Computed values

With r2SCAN, we obtain for Y3Zn7Ga4 in C2/m a bulk modulus of 86 GPa.

Calculations on Ga₃Co₂ in P3̄m1, no. 164 with r2SCAN yield a bulk modulus of 141 GPa.

With PBEsol, we obtain for SnHfO₄ in Cmmm, no. 65 a bulk modulus of 209 GPa.

Calculations on GaCuPtIr in F4̄3m, no. 216 with r2SCAN yield a bulk modulus of 236 GPa.

Calculations on Zr2RhZn2In6 in P4/mmm with r2SCAN yield a bulk modulus of 98 GPa.

With r2SCAN+rVV10, we obtain for InMg₂SbN₄ in Pmn2₁, no. 31 a bulk modulus of 134 GPa.

Calculations on YbMn2Si2 in I4/mmm with r2SCAN yield a bulk modulus of 79 GPa.

With r2SCAN, we obtain for Ga₂AgPd₂ in P4/mbm, no. 127 a bulk modulus of 141 GPa.

Calculations on Sr3Au4Zn2In2 in P-3m1 with r2SCAN yield a bulk modulus of 50 GPa.

Calculations on AlRhRuNb in I4̄m2, no. 119 with SevenNet-l3i5 (machine-learned potential) yield a bulk modulus of 224 GPa.

With LDA, we obtain for Ni3Pt4Ga in I4/mmm a bulk modulus of 262 GPa.

Calculations on SrWN3 in P1 with r2SCAN yield a bulk modulus of 114 GPa.

Calculations on Ruddlesden-Popper Mn₂Sr₃O₇ with r2SCAN+U yield a bulk modulus of 152 GPa.

With PBEsol, we obtain for W₃VCN₃ in Pmm2, no. 25 a bulk modulus of 391 GPa.

Calculations on LiGaO2 in Pna21 with AM05 yield a bulk modulus of 86 GPa.

With r2SCAN+U, we obtain for RuCoF₆ in P1, no. 1 a bulk modulus of 67 GPa.